Calculated properties

bixbyite In2O3 [Ia-3, #206], N–Ge defect pair (N(O)–Ge(In)) | HSE06 hybrid DFT | metastable transition level above valence band (+1/0): 1.56 eV | metastable transition level below conduction band (+1/0): 1.04 eV
monoclinic Ga2O3, S–Cl defect pair (S(O)–Cl(O)) | HSE06 hybrid DFT (remark: Cl_O–S_O(+5) may not be converged) | metastable transition level above valence band (+5/+4): 1.58 eV | metastable transition level below conduction band (+5/+4): 2.60 eV
monoclinic O2Zr [P21/c, #14], Ge–C defect pair (Ge(Zr)–C(O)) | r2SCAN meta-GGA | metastable transition level above valence band (-1/-2): 2.36 eV | metastable transition level above valence band (-2/-3): 4.23 eV
β-N4Si3, P–C defect pair (P(Si)–C(Si)) | r2SCAN meta-GGA (remark: C_Si–P_Si(-5) can rearrange into a lower defect; C_Si–P_Si(-5) has rearranged away from the named sites; the host may rearrange around C_Si–P_Si(-5); C_Si–P_Si(-5) may not be converged; some electrons of C_Si–P_Si(-5) may be the host's own) | metastable transition level above valence band (-4/-5): 4.09 eV
zinc-blende AsGa [F-43m, #216], vacancy–O defect pair (v(As)–O(As)) | r2SCAN meta-GGA (remark: O_As–v_As(-2) can rearrange into a lower defect; the host may rearrange around O_As–v_As(-2); O_As–v_As can rearrange into a lower defect) | metastable transition level above valence band (-1/-2): 0.86 eV
wurtzite GaN, F–In defect pair (F(i)–In(Ga)) | r2SCAN meta-GGA (remark: In_Ga–F_i(+1) is lower with its parts further apart; In_Ga–F_i can rearrange into a lower defect; the host may rearrange around In_Ga–F_i(+1)) | metastable transition level above valence band (+1/0): -0.20 eV
C-type O3Sc2, Si–Si defect pair (Si(Sc)–Si(Sc)) | r2SCAN meta-GGA | metastable transition level above valence band (+2/+1): 4.07 eV | metastable transition level above valence band (+1/0): 4.18 eV | metastable transition level above valence band (0/-1): 4.47 eV | metastable transition level above valence band (-1/-2): 4.42 eV
cubic AlAs, H–vacancy defect pair (H(i)–v(As)) | r2SCAN meta-GGA | metastable transition level above valence band (+2/+1): 0.78 eV | metastable transition level above valence band (+1/0): 0.55 eV
monoclinic HfO2 [P21/c], Sn on Hf's site next to Sr on Hf's site | HSE06 hybrid DFT | metastable transition level above valence band (-1/-2): 1.32 eV | metastable transition level below conduction band (-1/-2): 4.37 eV | metastable transition level above valence band (-2/-3): 5.29 eV | metastable transition level below conduction band (-2/-3): 0.40 eV